r2SCAN meta-GGA run on cubic Ca3Ni4Zn4 [I-43m, cubic] finished: interband ε2 (3 eV) = 8.2, interband ε2 (5 eV) = 4.6